DFT (r2SCAN) run on orthorhombic SrRh2Si (Pmmn) finished: shortest Rh–Si distance = 2.41 angstrom, shortest Sr–Rh distance = 3.05 angstrom
DFT (r2SCAN) run on tetragonal SrAu3Ga4 (P4/mmm), (001) slab, outermost layer half a plane of Sr, subsurface Au finished: WF = 2.13 eV
LDA (VWN) run on tetragonal TaNi2Si2 (I4/mmm) finished: electronic DOS in a window of about ±0.2 eV centered on the Fermi energy = 0.495 states/eV per atom
r2SCAN+rVV10 run on amorphous Bi70Al30 oxide (remark: a learned potential made the glass) finished: mass density ρm = 7.247 g cm⁻³, Young's modulus = 50.504 GPa, average cation CN = 4.742, bond length averaged over all bonds = 2.146 angstrom, formation energy per atom (E_form) = -1.855 eV per atom
DFT (r2SCAN) run on cubic Fe2TiSi (Fm-3m) finished: compression modulus = 251 GPa
DFT (r2SCAN) run on monoclinic Ta12MoO33 (C2) finished: compression modulus = 189 GPa
r2SCAN with spin–orbit coupling run on tetragonal FrLiCdTe2 (I-4m2) finished: ΔSO = 0.89 eV, hole-band spin splitting = 0.00 meV, spin splitting ΔCB = 1 meV, CB spin-splitting coefficient α = 0.18 eV Å
DFT-PBEsol run on SrCa3Ag4 (P3m1) finished: compression modulus = 22 GPa
vdW-DF-cx run on tetragonal CuCo2GaTe4 (I-42m) (remark: not the ground state; doubtful) finished: electronic DOS in a window of about ±0.2 eV centered on the Fermi energy = 0.886 states/eV per atom
AM05 run on monoclinic InGaAl2Sb3As (Cm) (remark: doubtful: it includes the strain energy of another functional's geometry) finished: formation energy from the elements = -0.12 eV per atom
hybrid DFT (HSE06) run on trigonal Ru2Co (P-3m1), (0001) slab, 12.6 Å film (remark: doubtful) finished: WF = 5.29 eV
DFT (r2SCAN) run on La2RuPN (P4/nmm) finished: 5d-projected electron count per La site in the occupied bands = 1.9, occupied La 5d band center relative to the Fermi level = -2.28 eV, 4f-projected electron count per La site in the occupied bands = 0.2, occupied La 4f band center relative to the Fermi level = -2.21 eV, 4d-projected electron count per Ru site in the occupied bands = 7.4, occupied Ru 4d band center relative to the Fermi level = -2.92 eV